First-principles data

Calculations on Mn2SeTe in P3m1 with DFT (PBE) (remark: not the ground state) yield a unit cell volume of 116.6 Å³, a number of atoms in the cell of 4 and a volume per atom of 29.14 Å³.